1. ordered YSe<sub>0.5</sub>S<sub>0.5</sub> (R3m): DFT (r2SCAN) −ε<sub>1</sub>/ε<sub>2</sub> at 633 nm 0.70, solar absorptivity of the opaque material 47 %, T<sub>lum</sub> (film thickness 10 nm) 51 %, bandwidth of hyperbolic dispersion 0.00 eV, mean ε2 over 800–2500 nm (interband only, no Drude term) 33
2. Y<sub>4</sub>AgInO (Cmcm): DFT (r2SCAN) −ε<sub>1</sub>/ε<sub>2</sub> at 633 nm 0.13, solar absorptivity of the opaque material 46 %, T<sub>lum</sub> (film thickness 10 nm) 29 %, bandwidth of hyperbolic dispersion 0.00 eV, mean ε2 over 800–2500 nm (interband only, no Drude term) 31
3. NdMgGa (P-62m): DFT (r2SCAN) −ε<sub>1</sub>/ε<sub>2</sub> at 633 nm 0.09, solar absorptivity of the opaque material 41 %, T<sub>lum</sub> (film thickness 10 nm) 19 %, bandwidth of hyperbolic dispersion 0.00 eV, mean ε2 over 800–2500 nm (interband only, no Drude term) 37